DFT results

Ge2BiSbSe5 (R3m) by optB88-vdW => volume of the conventional unit cell (hexagonal axes) 751.8 Å³, number of formula units Z 3, volume per atom 27.84 Å³
SnGeCSi₅ (Amm2) by DFT-PBE => cell volume 294.6 Å³, number of atoms in the cell 16
C₁₄H₁₂CoN₂O₁₀ (P1̄) by r²SCAN+rVV10 => volume of the conventional unit cell 354.2 Å³, number of formula units Z 1, volume per atom 9.083 Å³
strontium nickel chromium oxide (Sr₂₃Ni₂₄CrO₇₂) (P1) by r²SCAN+U => volume of the conventional unit cell 1445 Å³, number of atoms in the cell 120
bismuth tantalum oxide (Bi₆TaO₁₂) (R3̄) by DFT-r2SCAN => cell volume (hexagonal axes, 57 atoms) 874.4 Å³
Ti₄Si₃Ge (P2/m) by PET-OMat-S (machine-learned potential) => conventional cell volume 120.9 Å³, number of formula units Z 1
La-Ni compound LaNi (Cmcm) by DFT-PBE => unit cell volume (Z = 4) 184.6 Å³
rubidium lead bromide (RbPb₂Br₅) (Cmmm) by HSEsol => volume of the conventional unit cell (16 atoms) 611.2 Å³, volume per atom 38.20 Å³
ZrNbSn2Sb2 (P4mm) by rev-vdW-DF2 => volume of the unit cell (6 atoms) 137.2 Å³
β-quartz SiO₂ by DFT (LDA) => unit-cell volume 120.8 Å³, number of atoms in the cell 9
SnSi4CGe4 (R3m) by GFN1-xTB (tight binding) => unit cell volume (hexagonal axes) 633.5 Å³, number of atoms in the cell 30
scandium cobalt boride (ScCoB₄) (Pbam) by DFT-PBE => unit cell volume 207.6 Å³, number of atoms in the cell 24
Ge₃Hf₃N₈ (C2) by DFT (LDA) => unit cell volume (28 atoms) 338.0 Å³
SnSeS (P4/mbm) by HISS+SOC => unit cell volume (Z = 4) 287.8 Å³, volume per atom 23.98 Å³
titanium nitride (Ti₃N) (R3̄c) by vdW-DF2 => unit cell volume (hexagonal axes, Z = 6) 347.7 Å³
Na-Ag compound NaAg₂ (Fd3̄m) by revPBE+D3(BJ) => unit cell volume (Z = 8) 476.6 Å³